Computed values

FrCs2I3Br6 (C2/m) by PET-MAD-S 1.6 (machine-learned potential) → lowest zone-center optical phonon frequency (negative if imaginary) 23.62 cm-1
Ca3Cu4Ga2 (C2/m, #12) by r2SCAN → average QTAIM charge of Ca 1.37 e, average QTAIM charge of Cu -0.77 e, average QTAIM charge of Ga -0.51 e
ordered Cs0.25Rb0.5K0.25Cl (P2/m, #10) by r2SCAN+rVV10 → Rb–Cl nearest-neighbor distance 3.22 Å, K–Cl nearest-neighbor distance 3.23 Å, Cs–Cl nearest-neighbor distance 3.36 Å
ordered In0.5Ga0.5Sn (P4/mmm, #123), thallium dopant on an indium site, 1 in 8 by HSE06 (remark: doubtful: the cells may differ in a second way, such as a distortion that only some of them made, so their differences needn't come from the stated change) → near-Fermi-level density of states (DOS, window half-width ≈ 0.4 eV) 0.434 states/eV per atom
RhPS (Pbca, #61), (001) face by r2SCAN+rVV10 → surface IP 5.65 eV
MgLu2SnO6 (R-3, #148), on the lattice of MgLa2SnO6 by LDA (remark: without LO-TO splitting) → highest optical phonon frequency at Γ 631 cm-1
Sc5Hf2N7 (Immm) by PBEsol → magnetization M 0.00 Bohr magnetons per atom
LaZnGa (Imm2) by r2SCAN → near-Fermi-level density of states (DOS, window half-width ≈ 0.2 eV) 0.461 states/eV per atom, direction-averaged Drude plasma frequency 1.666 eV, directionally averaged resistivity–mean free path product 58.92 10⁻¹⁶ Ω m²
YBO2Se (Cmc21), -1.2% uniaxial strain along [010] by r2SCAN → effective mass of electrons 1.11 m_e
SrMgB2O5 (C2/c, #15) by r2SCAN+U, scaled to measurement → Mn²⁺ emission energy (r2SCAN+U) 1.82 eV
SrSnP (P4/nmm, #129) by r2SCAN + spin-orbit coupling (remark: The undoped crystal's own electrons and holes change the coefficient by 10 μV/K or more up to 10²¹ per cm³ at 300 K, up to 10²¹ at 600 K and up to 10²¹ at 900 K, and the second set's often at heavier doping and lower temperature too. Those values, of which some even have their sign reversed, hang on the overlap, and on giving electrons and holes the same relaxation time. r2SCAN can close a real gap. HSE06 gives these bands no gap) → undoped Seebeck coefficient at 600 K -6 μV K⁻¹
Fr2CdH4 (I4/mmm, #139), +1.8% shear strain between [001] and [110] by HSE06 → theoretical bandgap 2.27 eV